DFT (r2SCAN) gives Na<sub>2</sub>H<sub>2</sub>P<sub>2</sub>O<sub>7</sub> in Fddd, No. 70 an energy separation ΔE to the next valence band of 0.00 eV.
r²SCAN+rVV10 predicts that Sr<sub>3</sub>SbAs in P2<sub>1</sub>/c, No. 14 has an energy separation ΔE to the next valence band of 0.07 eV.